DFT results

According to PBEsol+DMFT, Ni7PtCu (#42) has a Sommerfeld coefficient of 147.15 mJ/(mol K²).